At the rMS-RPBEl level, NbW (Cmme) shows a conventional cell volume (8 atoms) of 133.5 Å³ and a volume per atom of 16.69 Å³. According to DFT (PBEsol), Ca2O2Cl3 (C2/m) has a unit-cell volume (14 atoms) of 303.4 Å³ and a volume per atom of 21.67 Å³. According to DFT (PBEsol), B-O₅V₂ has a cell volume of 283.5 Å³ and a number of atoms in the cell of 28. According to DFT (r2SCAN), O₇P₂Zr (Pnnm) has a volume of the conventional unit cell of 313.8 Å³, a number of atoms in the cell of 20 and a volume per atom of 15.69 Å³. According to PET-OMAD-S (machine-learned potential), Cl₆NbRb (R3̄m) has a volume of the unit cell (hexagonal axes) of 691.5 Å³, a number of formula units Z of 3 and a volume per atom of 28.81 Å³. At the HISS+SOC level, AuCuGe₂La₂ (P6̄m2) shows a volume of the unit cell (Z = 1) of 137.9 Å³ and a volume per atom of 22.99 Å³. At the DFT (PBEsol) level, Hg₄SeTe₃ (R3m) shows a cell volume (hexagonal axes) of 796.3 Å³, a number of formula units Z of 3 and a volume per atom of 33.18 Å³. According to hybrid DFT (HSE06), Bi₂CoHfSc₃Zr₂ (Amm2) has a volume of the unit cell of 394.0 Å³ and a number of atoms in the cell of 18. At the PET-OMat-S (machine-learned potential) level, Ge₂LaPtSi (I4mm) shows a unit cell volume of 198.1 Å³, a number of formula units Z of 2 and a volume per atom of 19.81 Å³. According to DFT-LDA, GePb₆Se₈Sn (Cm) has a unit cell volume of 881.7 Å³ and a number of formula units Z of 2. At the r2SCAN+rVV10 level, Be₂HgTe₃ (Cc) shows a cell volume V of 620.2 Å³ and a number of formula units Z of 4. At the PET-OMat-S (machine-learned potential) level, U₂Zr (P6/mmm) shows a cell volume V of 62.85 Å³ and a number of formula units Z of 1. At the TM level, CCsO₃ (R3̄c) shows a unit-cell volume (hexagonal axes) of 690.4 Å³ and a number of formula units Z of 6. At the GFN1-xTB (tight binding) level, Cu3AgBr4 (P-43m) shows a unit-cell volume (Z = 1) of 208.7 Å³ and a volume per atom of 26.09 Å³. According to DFT (r2SCAN), FeZnZr₄ (P4/mcc) has a unit-cell volume of 235.4 Å³ and a number of atoms in the cell of 12. At the DFT (r2SCAN) level, CsRbTe (P4/nmm) shows a volume of the unit cell of 335.5 Å³ and a number of formula units Z of 2.